First-principles data

Q: What does r²SCAN give for Cu2InTi (P63/mmc)?
A: The ratio of absorption cross-section to particle volume for a small sphere suspended in water at wavelengths of 400 to 700 nm is 13 μm²/μm³ and the ratio of absorption cross-section to particle volume for a small sphere suspended in water at wavelengths of 700 to 1350 nm is 4.7 μm²/μm³.

Task: estimate the r²SCAN result for BaCu3Pt2 (P6/mmm).
Answer: ratio of absorption cross-section to particle volume for a small sphere suspended in water at wavelengths of 400 to 700 nm 19 μm²/μm³ and ratio of absorption cross-section to particle volume for a small sphere suspended in water at wavelengths of 700 to 1350 nm 5.9 μm²/μm³

Task: estimate the r²SCAN result for Ba2RhPtSn4 (Amm2).
Answer: ratio of absorption cross-section to particle volume for a small sphere suspended in water at wavelengths of 400 to 700 nm 17 μm²/μm³ and ratio of absorption cross-section to particle volume for a small sphere suspended in water at wavelengths of 700 to 1350 nm 9.7 μm²/μm³

Q: What does r²SCAN give for NbW (Fd-3m)?
A: The ratio of absorption cross-section to particle volume for a small sphere suspended in water at wavelengths of 400 to 700 nm is 12 μm²/μm³ and the ratio of absorption cross-section to particle volume for a small sphere suspended in water at wavelengths of 700 to 1350 nm is 4.5 μm²/μm³.

Task: estimate the r²SCAN result for Ge3La2MgRh4 (P-4m2).
Answer: ratio of absorption cross-section to particle volume for a small sphere suspended in water at wavelengths of 400 to 700 nm 16 μm²/μm³ and ratio of absorption cross-section to particle volume for a small sphere suspended in water at wavelengths of 700 to 1350 nm 6.5 μm²/μm³

Task: estimate the r²SCAN result for CSe2TeY4 (P2/m).
Answer: ratio of absorption cross-section to particle volume for a small sphere suspended in water at wavelengths of 400 to 700 nm 14 μm²/μm³ and ratio of absorption cross-section to particle volume for a small sphere suspended in water at wavelengths of 700 to 1350 nm 12 μm²/μm³

Q: What does r²SCAN give for Al16Ir7Nb6 (Fm-3m)?
A: The ratio of absorption cross-section to particle volume for a small sphere suspended in water at wavelengths of 400 to 700 nm is 13 μm²/μm³ and the ratio of absorption cross-section to particle volume for a small sphere suspended in water at wavelengths of 700 to 1350 nm is 4.6 μm²/μm³.

Q: What does r²SCAN give for Cu2Zn3Zr (P6/mmm)?
A: The ratio of absorption cross-section to particle volume for a small sphere suspended in water at wavelengths of 400 to 700 nm is 20 μm²/μm³ and the ratio of absorption cross-section to particle volume for a small sphere suspended in water at wavelengths of 700 to 1350 nm is 4.9 μm²/μm³.

Task: estimate the r²SCAN result for In9KNi2 (P6/mmm).
Answer: ratio of absorption cross-section to particle volume for a small sphere suspended in water at wavelengths of 400 to 700 nm 12 μm²/μm³ and ratio of absorption cross-section to particle volume for a small sphere suspended in water at wavelengths of 700 to 1350 nm 3.0 μm²/μm³

Q: What does r²SCAN give for Au3CuPt (C2/c)?
A: The ratio of absorption cross-section to particle volume for a small sphere suspended in water at wavelengths of 400 to 700 nm is 22 μm²/μm³ and the ratio of absorption cross-section to particle volume for a small sphere suspended in water at wavelengths of 700 to 1350 nm is 5.1 μm²/μm³.

Task: estimate the r2SCAN+rVV10 result for BrHIPa (R3m).
Answer: ratio of absorption cross-section to particle volume for a small sphere suspended in water at wavelengths of 400 to 700 nm 3.4 μm²/μm³ and ratio of absorption cross-section to particle volume for a small sphere suspended in water at wavelengths of 700 to 1350 nm 12 μm²/μm³

Task: estimate the r²SCAN result for GeMgRu2 (Cmcm).
Answer: ratio of absorption cross-section to particle volume for a small sphere suspended in water at wavelengths of 400 to 700 nm 19 μm²/μm³ and ratio of absorption cross-section to particle volume for a small sphere suspended in water at wavelengths of 700 to 1350 nm 4.2 μm²/μm³